First-principles data

formula; space group; functional; formation energy [eV/atom]
cesium cerium nitride CsCe2N3; P-3m1; r2SCAN+rVV10; -1.29